DFT results

crystal  symmetry  functional  binding energy of the lowest singlet exciton by the Bethe-Salpeter equation [eV]  height of the lowest singlet exciton above the lowest triplet [meV]
Rb12Th6P2Se17  P1  the Bethe-Salpeter equation (on r2SCAN's bands)  0.952  421.7